Computed values

Task: estimate the r2SCAN+rVV10 result for Fr2YCuBr6 (Fm-3m).
Answer: highest Br NQR frequency 57.6 MHz

Q: What does r2SCAN+rVV10 give for NaSn2Sb2 (R-3m, No. 166)?
A: The highest Sb NQR frequency is 26.2 MHz.